Calculated properties

With r2SCAN+rVV10, we obtain for Ca3UN4 (space group #65) (temperature: 300) a proportion of heat-carrying phonon scattering due to four-phonon interactions in an r2SCAN BTE calculation at 300 K of 11 % and a phonon mean-free-path at a normalised accumulated thermal conductivity of 0.5 at 300 K (Peierls–Boltzmann equation, r²SCAN) of 53.6 nm.
With r2SCAN+rVV10, we obtain for ZrNI (space group #14) (temperature: 300) a proportion of heat-carrying phonon scattering due to four-phonon interactions in an r2SCAN BTE calculation at 300 K of 10 % and a phonon mean-free-path at a normalised accumulated thermal conductivity of 0.5 at 300 K (Peierls–Boltzmann equation, r²SCAN) of 16.7 nm.
With r2SCAN+rVV10, we obtain for Tl2Cu2TiTe4 (space group C222) (temperature: 300) a proportion of heat-carrying phonon scattering due to four-phonon interactions in an r2SCAN BTE calculation at 300 K of 30 % and a phonon mean-free-path at a normalised accumulated thermal conductivity of 0.5 at 300 K (Peierls–Boltzmann equation, r²SCAN) of 2.4 nm.
Calculations on AlRhO3 (space group R3m) (temperature: 300, grain: 20) with r2SCAN yield a proportion of heat-carrying phonon scattering due to four-phonon interactions in an r2SCAN BTE calculation at 300 K of 2 % and a phonon mean-free-path at a normalised accumulated thermal conductivity of 0.5 at 300 K (Peierls–Boltzmann equation, r²SCAN) of 116.5 nm.
With r2SCAN+rVV10, we obtain for ZrIBr (space group #187) (temperature: 300) a proportion of heat-carrying phonon scattering due to four-phonon interactions in an r2SCAN BTE calculation at 300 K of 4 % and a phonon mean-free-path at a normalised accumulated thermal conductivity of 0.5 at 300 K (Peierls–Boltzmann equation, r²SCAN) of 65.2 nm.
With r2SCAN, we obtain for RbZnAlP2 (space group #119) a proportion of heat-carrying phonon scattering due to four-phonon interactions in an r2SCAN BTE calculation at 300 K of 15 %.
Calculations on Sr2MgUO6 (space group #14) with r2SCAN yield a proportion of heat-carrying phonon scattering due to four-phonon interactions in an r2SCAN BTE calculation at 300 K of 7 %.
Calculations on Ba2As3P4Br (space group #11) (temperature: 300) with r2SCAN+rVV10 yield a proportion of heat-carrying phonon scattering due to four-phonon interactions in an r2SCAN BTE calculation at 300 K of 19 % and a phonon mean-free-path at a normalised accumulated thermal conductivity of 0.5 at 300 K (Peierls–Boltzmann equation, r²SCAN) of 9.2 nm.